{"formula": "Mg2HfZr2", "sg": "I4/mmm, tetragonal", "xc": "r2SCAN", "cell volume V [Å³]": 226.9, "number of formula units Z": 2, "volume per atom [Å³]": 22.69}
{"formula": "SrPd", "sg": "Cmcm, orthorhombic", "xc": "r2SCAN", "cell volume V [Å³]": 217.0, "number of atoms in the cell": 8}
{"formula": "Ti2Pt12ZnGa", "sg": "I4/mmm, tetragonal", "xc": "r2SCAN", "cell volume V (Z = 2) [Å³]": 479.2}
{"formula": "Pb4GeSn3", "sg": "P2, monoclinic", "xc": "LDA", "cell volume V [Å³]": 281.6, "number of formula units Z": 1, "volume per atom [Å³]": 35.19}
{"formula": "Ga2AsSb", "sg": "Pmm2", "xc": "PBE", "cell volume V [Å³]": 321.6, "number of atoms in the cell": 12}
{"formula": "B2PN", "sg": "Cm", "xc": "MACE-MPA-0 (machine-learned potential)", "cell volume V [Å³]": 143.4, "number of atoms in the cell": 16}
{"formula": "CaNi2Zn2", "sg": "I4/mmm", "xc": "PBEsol", "cell volume V [Å³]": 158.7, "number of formula units Z": 2, "volume per atom [Å³]": 15.87}
{"formula": "cubic ZnS", "xc": "PBE+D3(BJ)", "cell volume V [Å³]": 156.0, "number of atoms in the cell": 8}
{"formula": "NiCu2Zn", "sg": "P4/mmm, tetragonal", "xc": "r2SCAN", "cell volume V [Å³]": 46.21, "number of atoms in the cell": 4}
{"formula": "Zr3Ti2Si3", "sg": "Cmcm, orthorhombic", "xc": "r2SCAN", "cell volume V [Å³]": 573.6, "number of atoms in the cell": 32}
{"formula": "ScTe2", "sg": "Immm, orthorhombic", "xc": "r2SCAN+U+rVV10", "cell volume V (Z = 4) [Å³]": 324.0}
{"formula": "CsLiSnCl6", "sg": "P312", "xc": "r2SCAN+rVV10", "cell volume V (Z = 1) [Å³]": 281.2}
{"formula": "RuPdP", "sg": "F-43m, cubic", "xc": "PBEsol", "cell volume V (12 atoms) [Å³]": 169.2}
{"formula": "K2SiP2", "sg": "Ibam, orthorhombic", "xc": "vdW-DF3-opt1", "cell volume V [Å³]": 523.3, "number of formula units Z": 4, "volume per atom [Å³]": 26.17}
{"formula": "Cd2Hg2SSe3", "sg": "Pm", "xc": "r2SCAN-L", "cell volume V [Å³]": 231.2, "number of formula units Z": 1}
{"formula": "MgZr2", "sg": "C2/m, monoclinic", "xc": "r2SCAN", "cell volume V [Å³]": 274.6, "number of atoms in the cell": 12}
{"formula": "Li7NbAs4", "sg": "C2/c, monoclinic", "xc": "r2SCAN", "cell volume V [Å³]": 891.7, "number of atoms in the cell": 48}
{"formula": "Ra2CuAmO6", "sg": "I4/mmm", "xc": "r2SCAN", "cell volume V [Å³]": 304.4, "number of atoms in the cell": 20}
{"formula": "NiSi2", "sg": "Fm-3m", "xc": "PBE", "cell volume V [Å³]": 161.6, "number of atoms in the cell": 12, "volume per atom [Å³]": 13.46}
{"formula": "Mg3Pt2AuGa3", "sg": "P-62m, hexagonal", "xc": "HSE06", "cell volume V (Z = 1) [Å³]": 157.1}
{"formula": "Ga6P5Sb", "sg": "P3m1", "xc": "PET-OMat-S (machine-learned potential)", "cell volume V [Å³]": 266.8, "number of atoms in the cell": 12}
{"formula": "Nb8CuNi3", "sg": "C2/m, monoclinic", "xc": "r2SCAN", "cell volume V (Z = 2) [Å³]": 371.8}
{"formula": "Ga2SbP", "sg": "Pmc2_1, orthorhombic", "xc": "PET-OMAD-S+D3(BJ) (machine-learned potential)", "cell volume V [Å³]": 185.1, "number of formula units Z": 2}
{"formula": "MgYPdCu", "sg": "F-43m", "xc": "PBEsol", "cell volume V (16 atoms) [Å³]": 290.9, "volume per atom [Å³]": 18.18}